First-principles data

BiLi2Na [P-3m1] by r2SCAN+rVV10 -> total magnetic moment 0.00 μB per formula unit
LuRb3Cl6 [R-3c] by PBE -> total magnetic moment 0.00 μB per formula unit
Ir2Ni29O32 [Cm] by r2SCAN+U -> total magnetic moment 2.00 μB per formula unit
NpTlRbBr6 [P-31c] by r2SCAN+U -> total magnetic moment 3.00 μB per formula unit